Simulation summary

CuGaBS4 (#82) | MACE-MPA-0 (machine-learned potential) | volume of the unit cell (14 atoms) 249.5 Å³ | volume per atom 17.82 Å³
monoclinic ZrO2 | SevenNet-0 (machine-learned potential) | volume of the unit cell 146.6 Å³ | number of formula units Z 4
TaW4Mo4 (I4/mmm) | r2SCAN | cell volume V (18 atoms) 287.6 Å³ | volume per atom 15.98 Å³
strontium indium germanide (Sr3In2Ge) (#63) | r2SCAN | unit cell volume 808.6 Å³ | number of atoms in the cell 24 | volume per atom 33.69 Å³
indium gallium aluminum nitride (InGaAlN3) (#156) | PBEsol+D3 | conventional cell volume (12 atoms) 148.5 Å³
cubic perovskite AgMgF3 | PBE | conventional cell volume (5 atoms) 63.35 Å³
Pd (Fm-3m) | PBEsol | unit cell volume 58.25 Å³ | number of atoms in the cell 4
Th3Se3H3IBr2 (#8) | rVV10 | volume of the unit cell 609.3 Å³ | number of formula units Z 2